Computed values

Formula	Symmetry	Functional	min. optical phonon freq. at Γ (imag. as negative) [cm-1]
Ga2AlAs3	Imm2	DFT-PBEsol	74.10